DFT results

At the r2SCAN meta-GGA level, glassy Si0.6P0.26La0.14Ox (remark: a learned potential made the glass) shows a static dielectric constant ε_0 of 5.848. According to r2SCAN meta-GGA, glassy Al0.78B0.1Li0.07Si0.05Ox (remark: a learned potential made the glass) has a static dielectric constant ε_0 of 7.904.